Simulation summary

| Formula | Space group | Theory | Lowest zone-center optical phonon frequency (negative if imaginary) [cm^-1] | Mean linear expansion coefficient α at 300 K [ppm/°C] | Grüneisen constant γ at 300 K | Isobaric heat capacity at 300 K [J/(mol K)] | 298.15 K entropy [J/(mol K)] |
|---|---|---|---|---|---|---|---|
| BaBiFMg | P4/nmm | r2SCAN | 58.22 | 16.42 | 1.310 | 96.88 | 154.84 |
| SrMgTl2 | Fm-3m | PBEsol | 60.69 | 24.29 | 1.763 | 101.68 | 201.12 |